r²SCAN+rVV10 gives the (100) surface of BaSrMgAsP (space group Cmc21) (ending in BaSrMgAsP over BaSrMgAsP) a height of occupied surface states above the valence-band maximum (VBM) of 0.17 eV and a mean in-plane tensile surface stress of 0.1 N/m. r2SCAN predicts that a (001) slab of SrY2O4 (space group Pnma, orthorhombic) (O-terminated, with O and Sr beneath) has a height of occupied surface states above the valence-band maximum (VBM) of 0.23 eV, a depth of empty surface states below the conduction band minimum of 0.43 eV and a mean in-plane tensile surface stress of -0.3 N/m. r²SCAN+U+rVV10 predicts that the (10-11) surface of Rb3V2Br9 (space group P63/mmc) (ending in Br over Rb) has a height of occupied surface states above the valence-band maximum (VBM) of 0.13 eV and a mean in-plane tensile surface stress of -0.1 N/m. r2SCAN predicts that a (111) slab of YScO3 (space group Ibca, orthorhombic) (O-terminated, with 2 O beneath) has a height of occupied surface states above the valence-band maximum (VBM) of 0.39 eV, a depth of empty surface states below the conduction band minimum of 0.28 eV and a mean in-plane tensile surface stress of 0.9 N/m. r²SCAN+rVV10 predicts that a (010) slab of C6H8MnO4 (space group C2/c, monoclinic) (MnH2O2-terminated, with 2 H beneath) has a height of occupied surface states above the valence-band maximum (VBM) of 0.25 eV, a depth of empty surface states below the conduction band minimum of 0.37 eV and a mean in-plane tensile surface stress of 0.0 N/m.